First-principles data

When GeI2 (P-3m1) is calculated with DFT-HSE06, the computed monolayer bandgap E_g is 2.80 eV.